Calculated properties

With HSE06, we obtain for Mn at the In position in In40O60 glass (site-to-site average) (remark: this method missed its lab check; a learned potential made the glass) a vertical level above valence band (charge +2 to +1) of 1.90 eV, a vertical level below conduction band (charge +2 to +1) of 0.22 eV, a vertical level above valence band (charge 0 to +1) of 0.16 eV, a vertical level below conduction band (charge 0 to +1) of 1.97 eV, a vertical level above valence band (charge -1 to 0) of 1.21 eV and a vertical level below conduction band (charge -1 to 0) of 0.91 eV. Calculations on Te at the Hf position in Hf16.67Si16.67O66.67 glass (site-to-site average) with HSE06 (remark: this method missed its lab check; a learned potential made the glass; only 1 of 6 sites gave a value) yield a vertical level above valence band (charge 0 to -1) of 6.00 eV and a vertical level below conduction band (charge 0 to -1) of -0.07 eV. With HSE06, we obtain for an interstitial B atom in Hf18.18Si18.18N18.18O45.45 glass (site-to-site average) (remark: this method missed its lab check in oxides; a learned potential made the glass; only 3 of 6 sites gave a value) a vertical level above valence band (charge +1 to +2) of 0.09 eV and a vertical level below conduction band (charge +1 to +2) of 4.18 eV.